Computed values

1. CaCd2P2 in P-3m1: r2SCAN meta-GGA volume of the unit cell (5 atoms) 112.3 Å³, volume per atom 22.46 Å³
2. Na₂YSbO₄ in P2/m: r²SCAN+D3(BJ) volume of the unit cell 109.9 Å³, number of atoms in the cell 8
3. NbSn₂ in P6₂22: r2SCAN meta-GGA volume of the unit cell 186.8 Å³, number of formula units Z 3, volume per atom 20.75 Å³
4. K₂SnHfTe₃Se in Pm: r2SCAN meta-GGA volume of the unit cell 263.9 Å³, number of formula units Z 1, volume per atom 32.99 Å³
5. TlIr₅Se₈ in C2/m: r²SCAN+rVV10 volume of the unit cell (Z = 2) 595.8 Å³
6. GaSb in Fm-3m: DFT-LDA volume of the unit cell (8 atoms) 184.8 Å³
7. β-GaS: PBE+D3(BJ) volume of the unit cell 171.8 Å³, number of atoms in the cell 8, volume per atom 21.47 Å³
8. Mo₂SSe₂Te in C2/m: r²SCAN+D3(BJ) volume of the unit cell 508.6 Å³, number of formula units Z 4
9. In2BiAs in I-42d: HSE06+D3 volume of the unit cell (16 atoms) 504.5 Å³
10. Ba3AgCdS3F3 in Pmm2: r2SCAN meta-GGA volume of the unit cell 500.1 Å³, number of atoms in the cell 22
11. KZnErH₆ in P3m1: MACE-MPA-0 (machine-learned potential) (remark: not the ground state) volume of the unit cell (9 atoms) 90.76 Å³, volume per atom 10.08 Å³
12. HfTiNi4 in F-43m: r2SCAN meta-GGA volume of the unit cell 308.6 Å³, number of formula units Z 4
13. CrAu₅ in Cmmm: r2SCAN meta-GGA volume of the unit cell (12 atoms) 206.3 Å³, volume per atom 17.19 Å³
14. LiPtIn2 in Fm-3m: r²SCAN+SOC volume of the unit cell 279.1 Å³, number of atoms in the cell 16
15. CdZn3Te4 in Amm2: PET-MAD-S 1.6 (machine-learned potential) volume of the unit cell 482.0 Å³, number of formula units Z 2
16. cubic perovskite KNbO₃: MACE-MPA-0 (machine-learned potential) volume of the unit cell (5 atoms) 66.77 Å³, volume per atom 13.35 Å³
17. YRhF₆ in R3̄: GGA-PBEsol (remark: doubtful) volume of the unit cell (hexagonal axes, Z = 3) 374.4 Å³
18. CrMoNi₈ in P4/m: DFT-LDA volume of the unit cell (Z = 1) 105.2 Å³
19. Fe₁₄AlSn in Cmmm: GGA-PBEsol volume of the unit cell 370.4 Å³, number of atoms in the cell 32
20. TiIrHgAl in F4̄3m: SCAN volume of the unit cell (Z = 4) 250.6 Å³
21. Al₃GaP₂As₂ in R3m: GFN1-xTB (tight binding) volume of the unit cell (hexagonal axes) 523.3 Å³, number of formula units Z 3
22. geikielite (MgTiO₃) in R3̄: WC volume of the unit cell (hexagonal axes) 307.3 Å³, number of formula units Z 6
23. Ga₃BP₃Sb in Amm2: GGA-PBEsol volume of the unit cell 312.4 Å³, number of formula units Z 2
24. Ca₂AuNi₂ in Immm: r2SCAN meta-GGA volume of the unit cell (10 atoms) 192.1 Å³
25. CuAuZnGeTe₄ in I4̄: HSE06 hybrid DFT volume of the unit cell (16 atoms) 460.5 Å³
26. GeP in C2/m: MACE-MPA-0+D3(BJ) (machine-learned potential) volume of the unit cell (24 atoms) 497.5 Å³
27. CuSc2O4 in P21/c: r2SCAN meta-GGA volume of the unit cell (Z = 4) 322.8 Å³
28. Ti₂Ni in Fd3̄m: MEAM (force field) volume of the unit cell (Z = 32) 1443 Å³
29. Hf2Ru in P4/mmm: r2SCAN meta-GGA volume of the unit cell (6 atoms) 111.4 Å³, volume per atom 18.57 Å³
30. In5As3S3 in Pmm2: r2SCAN meta-GGA volume of the unit cell 314.9 Å³, number of atoms in the cell 11
31. ZnHgSTe in R3m: GGA-PBE volume of the unit cell (hexagonal axes, 12 atoms) 340.9 Å³, volume per atom 28.41 Å³
32. YTi₂Al₆ in P6/mmm: MS-B86bl volume of the unit cell 160.4 Å³, number of atoms in the cell 9